Calculated properties

crystal, symmetry, system, theory, median free path (heat carriers) [nm], median speed (heat carriers) [km/s], median lifetime (heat carriers) [ps]
CdSmCsSe3, "Cmcm, #63", at 300 K, r2SCAN+rVV10, 12, 1.4, 9.5
In2FeTeO8, "Cmmm, #65", at 600 K, r2SCAN+U, 10, 3.5, 2.7
K2PtSe2, Immm, at 300 K, r2SCAN+rVV10, 25, 2.1, 9.9
Bi2Ca2Sr2O, "I4/mmm, #139", at 300 K, r2SCAN+rVV10, 31, 2.2, 14
Mn4Be3Ge3O12S, "P-43n, #218", at 300 K, r2SCAN+U, 160, 3.1, 36
L12 GaFe3, "Pm-3m, #221", at 300 K, r2SCAN, 13, 2.8, 4.3
AgAlGe2O6, C2/c, at 300 K, r2SCAN, 2.2, 1.9, 1.2
NiSr2N2, "I4/mmm, #139", at 600 K, r2SCAN, 13, 2.4, 4.9
Ca2AgF6, P-1, at 300 K, r2SCAN, 13, 2.7, 4.1
BaSiO3, "C2/c, #15", at 600 K, r2SCAN, 20, 2.6, 5.6
RhFeBa3O6, "R-3c, #167", at 600 K, r2SCAN+U, 13, 2.7, 4.3
HoAlO3, Pnma, at 600 K, r2SCAN, 31, 3.2, 8.8